{"compound": "monoclinic Na₃Rh₂NpS₆", "space_group": "C2/m", "method": "r²SCAN", "enthalpy of formation [eV/atom]": -1.23}